First-principles data

formula & symmetry & system & functional & result \\
\hline
TiS3 & P21/m & at 600 K & r2SCAN+rVV10 & median speed (heat carriers along the best direction) 3.1 km/s; median lifetime (heat carriers along the best direction) 3.6 ps \\
monoclinic Cu(HSeO$_{3}$)$_{2}$ & P2$_{1}$/c & at 300 K & r2SCAN+rVV10 & median speed (heat carriers along the worst direction) 1.5 km/s \\
CsDyMo2O8 & #13 & at a temperature of 600 K & DFT (r2SCAN) & median speed (heat carriers along the best direction) 1.4 km/s; median lifetime (heat carriers along the best direction) 0.45 ps \\
AgScTe2O8 & Cmmm & at 600 K & DFT (r2SCAN) & median speed (heat carriers along the worst direction) 2.0 km/s; median lifetime (heat carriers along the worst direction) 2.0 ps \\